Calculated properties

At the PET-MAD-S 1.6 (machine-learned potential) level, 1T-titanium(IV) selenide (remark: doubtful: it includes the strain energy of another functional's geometry) shows an energy relative to the R-3m phase of -0.76 meV per atom.